Simulation summary

Calculations on Zn3CdO4 (P3m1, no. 156) with r2SCAN yield a vibrational entropy S_vib at T = 50 K of 21.6 J/(mol K), a vibrational entropy S_vib at T = 100 K of 60.8 J/(mol K), a vibrational entropy S_vib at T = 200 K of 134.4 J/(mol K), a vibrational entropy S_vib at T = 298 K of 193.6 J/(mol K), a vibrational entropy S_vib at T = 600 K of 318.4 J/(mol K) and a vibrational entropy S_vib at T = 1000 K of 416.8 J/(mol K).
With r2SCAN, we obtain for Y3Ta2N6 (I4/mmm) an energy above the convex hull of 115 meV/atom, a cohesive energy (E_coh) of 6.78 eV atom⁻¹, a Fermi-level density of states of 0.11 per eV per atom, a bare linear specific-heat coefficient γb of 2.8 mJ/(mol K²), a density of 7.84 g/cm³ and a formation energy with SOC of -1.594 eV atom⁻¹.
Calculations on In3AuNi2 (Cmmm, no. 65) with PBEsol+DMFT yield a Sommerfeld coefficient γ of 8.424 mJ/(mol K²).
Calculations on V3RbF9 (P6/mmm, no. 191) with r²SCAN+U yield an energy above the convex hull of 0.0 meV/atom, a Fermi-level density of states of 0.28 per eV per atom, a bare linear specific-heat coefficient γb of 8.6 mJ/(mol K²) and a density of 3.57 g/cm³.
Calculations on ThRb4O4 (C2/m, no. 12) with r2SCAN yield a vibrational entropy S_vib at T = 50 K of 47.7 J/(mol K), a vibrational entropy S_vib at T = 100 K of 120.6 J/(mol K), a vibrational entropy S_vib at T = 200 K of 234.0 J/(mol K), a vibrational entropy S_vib at T = 298 K of 313.2 J/(mol K), a vibrational entropy S_vib at T = 600 K of 462.6 J/(mol K) and a vibrational entropy S_vib at T = 1000 K of 575.1 J/(mol K).
Calculations on Mg4CaGe3 (P4/mmm, no. 123) with PBEsol yield a mean linear thermal expansivity at 300 K of 17.06 ×10⁻⁶ K⁻¹, a Grüneisen parameter at 300 K of 1.497, a heat capacity Cp at 300 K of 192.00 J/(mol K) and a third-law entropy at 298.15 K of 266.40 J/(mol K).
Calculations on Ag2K3F6 (I4/mmm, no. 139) with r2SCAN yield an energy above the convex hull of 37 meV/atom, a cohesive energy (E_coh) of 3.41 eV atom⁻¹, a Fermi-level density of states of 0.18 per eV per atom, a bare linear specific-heat coefficient γb of 4.7 mJ/(mol K²) and a density of 3.84 g/cm³.
With r²SCAN+U, we obtain for Cu2CoTi3P6O24 (P1, no. 1) an energy above the convex hull of 45 meV/atom, a Fermi-level density of states of 0.21 per eV per atom, a bare linear specific-heat coefficient γb of 18.4 mJ/(mol K²) and a density of 3.44 g/cm³.